Computed values

Formula  Symmetry  Method  Result
AgTi5  P-6m2  DFT (r2SCAN)  unit cell volume 103.6 Å³; number of formula units Z 1
BiSb$_3$SeTe$_5$  Cm, monoclinic  r²SCAN+D3(BJ)  unit cell volume (Z = 2) 647.8 Å³